Ni2Cu3 in P-3m1
functional: r2SCAN
unit-cell volume (5 atoms): 61.84 Å³

rosiaite-type PbSb₂O₆
functional: PBEsol
unit cell volume (9 atoms): 132.2 Å³
volume per atom: 14.69 Å³

BaIrPtS₆ in P312, trigonal
functional: PBEsol
unit-cell volume: 221.6 Å³
number of formula units Z: 1

ordered Sn₀.₁Si₀.₄Ge₀.₅ in I4̄m2, tetragonal
functional: PET-MAD-S 1.6 (machine-learned potential)
unit cell volume (20 atoms): 454.8 Å³

Ba2TcH7 in Cm
functional: vdW-DF-cx
unit cell volume: 277.2 Å³
number of formula units Z: 2

HfGe₃O₈ in P2/m, monoclinic
functional: GAM
unit cell volume: 126.6 Å³
number of atoms in the cell: 12
volume per atom: 10.55 Å³

TiCrBeB in Pmmn, orthorhombic
functional: r2SCAN
cell volume V (8 atoms): 82.64 Å³
volume per atom: 10.33 Å³

NaLi₃S₂ in Pmn2₁, orthorhombic
functional: r2SCAN+rVV10
unit cell volume: 187.3 Å³
number of formula units Z: 2

ZrBeSi in P6₃/mmc, hexagonal
functional: r2SCAN
volume of the unit cell: 87.18 Å³
number of atoms in the cell: 6

rock-salt TaC in Fm-3m
functional: rev-vdW-DF2
volume of the unit cell: 89.06 Å³
number of atoms in the cell: 8
volume per atom: 11.13 Å³

beta-AgI in P6₃mc, hexagonal
functional: revPBE+D3
unit-cell volume (Z = 2): 136.0 Å³

Mg₃Cd₅Hg₂S₂Se₈ in Pm, monoclinic
functional: PBEsol
unit cell volume: 540.3 Å³
number of formula units Z: 1

Ba₂CoCu₂N₂ in Cmce, orthorhombic
functional: PBEsol
unit cell volume (28 atoms): 538.4 Å³

CsRbAu₄P₂ in I4̄m2, tetragonal
functional: r2SCAN+rVV10
cell volume: 505.9 Å³
number of formula units Z: 2

HfZrTiNi4P4 in Pm
functional: r2SCAN
unit cell volume: 154.3 Å³
number of atoms in the cell: 11
volume per atom: 14.02 Å³

SnTi₂Se₆ in R3̄, rhombohedral
functional: r2SCAN+D3(BJ)-ATM
cell volume V (hexagonal axes): 643.7 Å³
number of formula units Z: 3

(H₃O)C₂O₂Cl₂F·5H₂O in P1̄, triclinic
functional: r2SCAN+rVV10
cell volume V: 513.2 Å³
number of formula units Z: 2
volume per atom: 9.870 Å³

YInS₂ in P6₃/mmc, hexagonal
functional: PBEsol
unit cell volume: 195.5 Å³
number of atoms in the cell: 8

V₆NiP in Pm3̄, cubic
functional: r2SCAN
volume of the conventional unit cell: 99.35 Å³
number of formula units Z: 1

MoRu₂Co in P6̄m2, hexagonal
functional: r2SCAN+rVV10
unit cell volume: 53.58 Å³
number of atoms in the cell: 4

C3H12GaN in R3m
functional: PET-OMAD-S+D3(BJ) (machine-learned potential)
unit cell volume (hexagonal axes, Z = 3): 448.3 Å³
volume per atom: 8.790 Å³

FePd₃Cu₃Al in P4̄m2, tetragonal
functional: PBEsol
conventional cell volume: 104.1 Å³
number of atoms in the cell: 8

GaSe in Cm, monoclinic
functional: r2SCAN+D3(BJ)-ATM
volume of the unit cell: 197.9 Å³
number of formula units Z: 4
volume per atom: 24.73 Å³

Ti₆In₆P₂N in C2/m, monoclinic
functional: r2SCAN
unit cell volume (Z = 2): 570.3 Å³
volume per atom: 19.01 Å³

CoAgAl2 in Fm-3m
functional: r2SCAN
volume of the conventional unit cell: 217.5 Å³
number of atoms in the cell: 16

Cu₁₂GaGe₃ in Fmm2, orthorhombic
functional: PET-OMAD-S (machine-learned potential)
cell volume V (Z = 4): 777.3 Å³

MgCd4ZnS6 in Pm
functional: MACE-MPA-0 (machine-learned potential)
cell volume V (12 atoms): 295.8 Å³

hexagonal Ti₃Sn
functional: PET-OMat-S (machine-learned potential)
cell volume: 144.3 Å³
number of atoms in the cell: 8

HfMoB₄ in Immm, orthorhombic
functional: BEEF-vdW
volume of the unit cell (Z = 2): 112.1 Å³
volume per atom: 9.341 Å³

AgAuGa₂Se₄ in I4̄, tetragonal
functional: r2SCAN+rVV10
unit cell volume: 388.7 Å³
number of atoms in the cell: 16

LuPtSi in P6̄m2, hexagonal
functional: PBEsol
volume of the conventional unit cell: 53.28 Å³
number of formula units Z: 1

KSr₂NSe in P4/mmm, tetragonal
functional: r2SCAN
volume of the conventional unit cell (5 atoms): 135.6 Å³
volume per atom: 27.12 Å³